Simulation summary

crystal & method & remark & result \\
\hline
Pnma germanium monosulfide (100) with a F$\bar{4}$3m lithium zinc nitride (110) overlayer & r2SCAN+rVV10 & - & work of separation W$_{sep}$ 1.19 J/m²; smallest cross-interface atomic separation 1.93 Å; interfacial dipole -0.75 eV \\
C2/m aluminum niobate (001) with a P6$_3$mc zinc sulfide (10$\bar{1}$0) [4H polytype] overlayer & r2SCAN+rVV10 & - & work of separation W$_{sep}$ 0.55 J/m²; smallest cross-interface atomic separation 2.05 Å; interfacial dipole 0.66 eV \\
P-3m1 HfSe2(0001) on Fm-3m Cs2PbCl6(111) & r2SCAN+rVV10 & - & work of separation W$_{sep}$ 0.265 J/m²; smallest cross-interface atomic separation 3.76 Å; interfacial dipole -0.00152 eV \\
F$\bar{4}$3m boron phosphide (110) with an I$\bar{4}$2d copper indium telluride (110) overlayer & r2SCAN+rVV10 & - & work of separation W$_{sep}$ 1.01 J/m²; smallest cross-interface atomic separation 2.18 Å; interfacial dipole -0.75 eV \\
P6$_3$/mmc molybdenum ditelluride (0001) with a R$\bar{3}$m Ba$_2$NF(0001) overlayer & r2SCAN+rVV10 & - & work of separation W$_{sep}$ 0.400 J/m²; smallest cross-interface atomic separation 3.02 Å \\
Fm$\bar{3}$m rubidium sulfide (110) with a P$\bar{3}$1m cadmium metaarsenate (10$\bar{1}$1) overlayer & r2SCAN+rVV10 & - & work of separation W$_{sep}$ 0.931 J/m²; smallest cross-interface atomic separation 2.14 Å; interfacial dipole 3.21 eV \\
Pnma calcium stannate (010) with a Pm$\bar{3}$m lead titanate (100) overlayer & r2SCAN+rVV10 & - & work of separation W$_{sep}$ 2.91 J/m²; smallest cross-interface atomic separation 1.93 Å; interfacial dipole 1.52 eV \\
P2$_1$/m zirconium tritelluride (001) with an I4/mcm ditantalum boride (001) overlayer & r2SCAN+rVV10 & - & work of separation W$_{sep}$ 2.59 J/m²; smallest cross-interface atomic separation 2.65 Å; ΔΦ (film relative to the substrate) 0.03 eV \\
Pm$\bar{3}$m Cu$_3$Au(110) with a P$\bar{6}$m2 zirconium monotelluride (10$\bar{1}$1) overlayer, lattice match 2 & r2SCAN+rVV10 & - & work of separation W$_{sep}$ 2.57 J/m²; smallest cross-interface atomic separation 2.63 Å; ΔΦ (film relative to the substrate) -1.15 eV \\
Fm-3m MnS(100) on F-43m AlP(110) & r2SCAN+rVV10 & - & work of separation W$_{sep}$ 0.54 J/m²; smallest cross-interface atomic separation 2.34 Å; interfacial dipole -0.97 eV \\
R$\bar{3}$m Bi$_2$GeTe$_4$(0001) with a F$\bar{4}$3m gallium antimonide (111)A overlayer & r2SCAN+rVV10 & - & work of separation W$_{sep}$ 0.43 J/m²; smallest cross-interface atomic separation 2.92 Å \\
Fm$\bar{3}$m strontium selenide (100) with an I4$_1$/amd lutetium orthovanadate (110) overlayer & r2SCAN+rVV10 & - & work of separation W$_{sep}$ 0.58 J/m²; smallest cross-interface atomic separation 2.43 Å; interfacial dipole 0.63 eV \\
Im$\bar{3}$m chromium(100) with a Fm$\bar{3}$m lanthanum bismuthide (100) overlayer & r2SCAN+rVV10 & - & work of separation W$_{sep}$ 1.58 J/m²; smallest cross-interface atomic separation 2.77 Å; ΔΦ (film relative to the substrate) 0.01 eV \\
chromium(110)/Mo-ended molybdenum monocarbide (0001) & r2SCAN+rVV10 & - & work of separation W$_{sep}$ 4.61 J/m²; work of adhesion W$_{ad}$ (at most 2γ_metal) 4.61 J/m²; wetting angle 62 deg; interfacial distance 2.33 Å \\
I4/mmm xenon difluoride (110) with a Pmn2$_1$ Cu$_3$AsS$_4$(010) overlayer & r2SCAN+rVV10 & - & work of separation W$_{sep}$ 0.231 J/m²; smallest cross-interface atomic separation 2.19 Å; interfacial dipole 0.204 eV \\
P63/mmc Mg(0001) on C2/m CuNbO3(021) & r2SCAN+rVV10 & this method failed a lab check: work of separation & work of separation W$_{sep}$ 1.72 J/m² \\